| Crystal | Symmetry | Functional | Result |
|---|---|---|---|
| Rb3GeF7 | P4/mbm | r2SCAN | volume of the unit cell (Z = 2) 377.3 Å³ |
| Ag5Sn2 | P-1 | PBEsol | unit-cell volume (7 atoms) 130.9 Å³; volume per atom 18.70 Å³ |
| C3H8N2S2 | P21/c | r²SCAN+rVV10 | conventional cell volume (Z = 4) 596.4 Å³; volume per atom 9.940 Å³ |
| Mg2SiGeSb4 | I-4 | TM | cell volume V 483.6 Å³; number of atoms in the cell 16; volume per atom 30.22 Å³ |
| MoTe2 | C2/m | LDA | unit cell volume 300.7 Å³; number of atoms in the cell 12 |
| Ag3W | Fm-3m | vdW-DF-cx | unit cell volume (16 atoms) 264.1 Å³ |
| Pa2GeS | P63/mmc | r2SCAN | volume of the conventional unit cell (Z = 2) 185.2 Å³ |
| Ag2SnSTe2 | P3m1 | optB88-vdW | unit cell volume 148.6 Å³; number of atoms in the cell 6 |